Computed values

According to r2SCAN, ThSi2-type YSi2 (I41/amd) has a states at the Fermi level per eV per atom of its element (Y 4d) of 0.44 and a states at the Fermi level per eV per atom of its element (Si 3p) of 0.23.
According to r2SCAN, Hf2TiInB (P4/mmm) has a states at the Fermi level per eV per atom of its element (Hf 5d) of 0.17, a states at the Fermi level per eV per atom of its element (Ti 3d) of 0.35, a states at the Fermi level per eV per atom of its element (In 5s) of 0.00, a states at the Fermi level per eV per atom of its element (In 5p) of 0.009 and a states at the Fermi level per eV per atom of its element (B 2p) of 0.023.
According to r2SCAN, Hf$_{4}$PdGa (I422) has a states at the Fermi level per eV per atom of its element (Hf 5d) of 1.01, a states at the Fermi level per eV per atom of its element (Pd 4d) of 0.21, a states at the Fermi level per eV per atom of its element (Ga 4s) of 0.018 and a states at the Fermi level per eV per atom of its element (Ga 4p) of 0.28.
At the r2SCAN level, TiTaB$_{4}$ (Immm) shows a states at the Fermi level per eV per atom of its element (Ti 3d) of 0.63, a states at the Fermi level per eV per atom of its element (Ta 5d) of 0.44 and a states at the Fermi level per eV per atom of its element (B 2p) of 0.066.
According to r2SCAN, Y$_{8}$Sn$_{5}$Sb (I$\bar{4}$) has a states at the Fermi level per eV per atom of its element (Y 4d) of 1.04, a states at the Fermi level per eV per atom of its element (Sn 5s) of 0.007, a states at the Fermi level per eV per atom of its element (Sn 5p) of 0.068, a states at the Fermi level per eV per atom of its element (Sb 5s) of 0.007 and a states at the Fermi level per eV per atom of its element (Sb 5p) of 0.051.
According to r2SCAN, Sc$_{5}$P$_{2}$ (P$\bar{1}$) has a states at the Fermi level per eV per atom of its element (Sc 3d) of 0.87 and a states at the Fermi level per eV per atom of its element (P 3p) of 0.064.
At the r2SCAN level, Pd$_{8}$InSi$_{2}$ (C2/m) shows a states at the Fermi level per eV per atom of its element (Pd 4d) of 0.23, a states at the Fermi level per eV per atom of its element (In 5s) of 0.089, a states at the Fermi level per eV per atom of its element (In 5p) of 0.40 and a states at the Fermi level per eV per atom of its element (Si 3p) of 0.43.
According to r2SCAN, BaMg5Pd2 (Immm) has a states at the Fermi level per eV per atom of its element (Ba 5d) of 1.09 and a states at the Fermi level per eV per atom of its element (Pd 4d) of 0.12.
At the r2SCAN level, AgPdSnSe4 (Imma) shows a states at the Fermi level per eV per atom of its element (Ag 4d) of 0.060, a states at the Fermi level per eV per atom of its element (Pd 4d) of 0.67, a states at the Fermi level per eV per atom of its element (Sn 5s) of 0.051, a states at the Fermi level per eV per atom of its element (Sn 5p) of 0.048 and a states at the Fermi level per eV per atom of its element (Se 4p) of 0.32.
According to r2SCAN, MgNiRh$_{4}$Al$_{2}$ (P4/mmm) has a states at the Fermi level per eV per atom of its element (Ni 3d) of 0.52, a states at the Fermi level per eV per atom of its element (Rh 4d) of 0.30 and a states at the Fermi level per eV per atom of its element (Al 3p) of 0.12.
According to r2SCAN+rVV10, FrAmS$_{2}$ (R$\bar{3}$m) has a states at the Fermi level per eV per atom of its element (Am 6d) of 0.038, a states at the Fermi level per eV per atom of its element (Am 5f) of 1.72 and a states at the Fermi level per eV per atom of its element (S 3p) of 0.24.
According to r2SCAN+rVV10, Au2RuF8 (P-1) has a states at the Fermi level per eV per atom of its element (Au 5d) of 0.19, a states at the Fermi level per eV per atom of its element (Ru 4d) of 0.50 and a states at the Fermi level per eV per atom of its element (F 2p) of 0.051.
According to r2SCAN, Sc$_{6}$As$_{2}$PS$_{3}$ (C2/m) has a states at the Fermi level per eV per atom of its element (Sc 3d) of 0.62, a states at the Fermi level per eV per atom of its element (As 4s) of 0.003, a states at the Fermi level per eV per atom of its element (As 4p) of 0.074, a states at the Fermi level per eV per atom of its element (P 3p) of 0.053 and a states at the Fermi level per eV per atom of its element (S 3p) of 0.060.
At the r2SCAN level, Co4Ge5 (P21/m) shows a states at the Fermi level per eV per atom of its element (Co 3d) of 0.35, a states at the Fermi level per eV per atom of its element (Ge 4s) of 0.018 and a states at the Fermi level per eV per atom of its element (Ge 4p) of 0.082.
At the r2SCAN level, Ti$_{3}$Ge (Pmmn) shows a states at the Fermi level per eV per atom of its element (Ti 3d) of 0.76, a states at the Fermi level per eV per atom of its element (Ge 4s) of 0.005 and a states at the Fermi level per eV per atom of its element (Ge 4p) of 0.072.
According to r2SCAN, Sr$_{2}$Pd$_{3}$Ga$_{4}$Sn (P$\bar{4}$m2) has a states at the Fermi level per eV per atom of its element (Sr 4d) of 0.49, a states at the Fermi level per eV per atom of its element (Pd 4d) of 0.25, a states at the Fermi level per eV per atom of its element (Ga 4s) of 0.056, a states at the Fermi level per eV per atom of its element (Ga 4p) of 0.58, a states at the Fermi level per eV per atom of its element (Sn 5s) of 0.030 and a states at the Fermi level per eV per atom of its element (Sn 5p) of 0.25.
At the r2SCAN level, LaRh$_{2}$Bi$_{2}$ (P4/nmm) shows a states at the Fermi level per eV per atom of its element (La 5d) of 0.64, a states at the Fermi level per eV per atom of its element (La 4f) of 0.12, a states at the Fermi level per eV per atom of its element (Rh 4d) of 0.60, a states at the Fermi level per eV per atom of its element (Bi 6s) of 0.045 and a states at the Fermi level per eV per atom of its element (Bi 6p) of 0.34.
At the r2SCAN level, LaSc$_{2}$NiIr$_{2}$Sn$_{3}$ (Amm2) shows a states at the Fermi level per eV per atom of its element (Sn 5p) of 0.29.
At the r2SCAN level, hcp Ir (P6$_{3}$/mmc) shows a states at the Fermi level per eV per atom of its element (Ir 5d) of 1.07.
At the r2SCAN level, MgNi$_{2}$RhN (P4/mmm) shows a states at the Fermi level per eV per atom of its element (Ni 3d) of 0.91, a states at the Fermi level per eV per atom of its element (Rh 4d) of 1.14 and a states at the Fermi level per eV per atom of its element (N 2p) of 0.58.
At the r2SCAN level, W$_{3}$Mo$_{4}$Cr (P4/mmm) shows a states at the Fermi level per eV per atom of its element (W 5d) of 0.39, a states at the Fermi level per eV per atom of its element (Mo 4d) of 0.45 and a states at the Fermi level per eV per atom of its element (Cr 3d) of 0.69.
At the r2SCAN level, Zr$_{2}$Ru$_{3}$In (P4/mmm) shows a states at the Fermi level per eV per atom of its element (Zr 4d) of 0.31, a states at the Fermi level per eV per atom of its element (Ru 4d) of 0.34, a states at the Fermi level per eV per atom of its element (In 5s) of 0.027 and a states at the Fermi level per eV per atom of its element (In 5p) of 0.23.
At the r2SCAN level, Sr$_{3}$PtZn$_{3}$ (C2/m) shows a states at the Fermi level per eV per atom of its element (Sr 4d) of 0.74, a states at the Fermi level per eV per atom of its element (Pt 5d) of 0.16 and a states at the Fermi level per eV per atom of its element (Zn 3d) of 0.006.
At the r2SCAN level, Sc$_{4}$GaPSe$_{2}$ (P2/m) shows a states at the Fermi level per eV per atom of its element (Sc 3d) of 0.34, a states at the Fermi level per eV per atom of its element (Ga 4s) of 0.002, a states at the Fermi level per eV per atom of its element (Ga 4p) of 0.32, a states at the Fermi level per eV per atom of its element (P 3p) of 0.046 and a states at the Fermi level per eV per atom of its element (Se 4p) of 0.052.